Computed values

At the r2SCAN level, Cu4 Dy3 Ge4 (Immm) shows a superconducting Tc at mu* = 0.10 in the absence of 4f moments of 0.00 K and a superconducting Tc at mu* = 0.16 in the absence of 4f moments of 0.00 K.